Computed values

Crystal, Space group, System, Theory, Result
Cu2InAlTeS3, P1, -, "AMSET without the carriers' screening of phonons (r2SCAN's bands fitted to HSE06's, with spin-orbit coupling)", mobility of holes at 600 K by AMSET 14 cm²/(V s); peak power factor with holes at 600 K by AMSET 16.4 μW/(cm K²); Seebeck coefficient with 10¹⁹ holes per cm³ at 600 K by AMSET 464 μV/K; peak figure of merit with holes at 600 K for an assumed lattice 0.63; mobility of holes at 600 K by AMSET along the second-best axis 14 cm²/(V s); rate at which polar phonons scatter holes in the pure crystal at 600 K 113.6 per ps
BiCsSb, "C2/m, No. 12", "temperature: 600, bands: hse06, carriers: holes, doping: 19", "AMSET without the carriers' screening of phonons (r2SCAN's bands fitted to HSE06's, with spin-orbit coupling)", mobility of holes at 600 K by AMSET 14 cm²/(V s); mobility of holes at 600 K by AMSET along the second-best axis 11 cm²/(V s); share of polar phonons in the pure crystal's scattering of holes at 600 K 97 %; rate at which polar phonons scatter holes in the pure crystal at 600 K 189.2 per ps; mobility with 10¹⁹ holes per cm³ at 600 K by AMSET 12 cm²/(V s); conductivity with 10¹⁹ holes per cm³ at 600 K by AMSET 20 S/cm